Simulation summary

Calculations on Ti on Hf's site in monoclinic HfO2 (P21/c) with HSE yield a (0/1-) charge transition level above the VBM of 3.60 eV, a (0/1-) charge transition level below the CBM of 2.12 eV, a (1-/2-) charge transition level above the VBM of 5.15 eV and a (1-/2-) charge transition level below the CBM of 0.57 eV.
With r2SCAN with HSE06 band edges, we obtain for Se on the B site in chalcopyrite CuBSe2 (in the growth that favours it most) a defect formation energy E^f for a mid-gap Fermi level of 2.42 eV.